DFT results

Ca2RhNbO6 in P21/c, (001) surface, ending in 2 O over RhNb, from the bulk band edges / DFT-HSE06 / surface IP 6.0 eV
(010) Cu₂CdGeSTe₃ surface in Cm, 8.4 Å slab / DFT-r2SCAN / surface IP 5.2 eV
(101) PrZnSbO surface in P4/nmm, Sb-terminated, with ZnO beneath, from the bulk band edges / DFT-r2SCAN (remark: 4f levels left out) / surface IP 4.4 eV
Sr2GeF8 in C2/m, (20-1) surface, ending in F over F and Sr, from the bulk band edges / DFT-HSE06 / surface IP 10.8 eV
(120) MgZn₄Te₅ surface in I4̄ / DFT-r2SCAN / surface IP 5.5 eV
(001) Ca₂Fe₇O₁₁ surface in C2/m, O-terminated, with Fe beneath, from the bulk band edges / DFT-r2SCAN / surface IP 5.0 eV
(101) LaCuMgS₃ surface in P2₁/m, S-terminated, with Mg beneath, from the bulk band edges / DFT-r2SCAN / surface IP 5.2 eV
(101̄) Ba₂V₃O₉ surface in P2₁, terminated by O (out of BaO), with Ba (out of BaO) and O beneath, from the bulk band edges / DFT-HSE06 / surface IP 6.3 eV
(110) Sr₂CaTi₃O₉ surface in P4/mmm / DFT-r2SCAN / surface IP 6.5 eV
Cd2HgSe2Te in P3m1, (11-20) surface, 6.6 Å film / DFT-HSE06 / surface IP 5.8 eV
(101̄0) Sr₅Nb₄O₁₅ surface in P3̄c1, O-terminated, with Sr₂NbO₂ beneath, from the bulk band edges / DFT-r2SCAN / surface IP 6.2 eV
(111̄) Cu₂HgSiTe₃S surface in Cm, terminated by half a layer of Hg, with Te beneath, from the bulk band edges / r2SCAN+rVV10 / surface IP 4.5 eV
thorianite (thorium dioxide), (111) surface / DFT-r2SCAN / surface IP 6.2 eV
(001) CsSrBi surface in P4/nmm / DFT-r2SCAN / surface IP 2.4 eV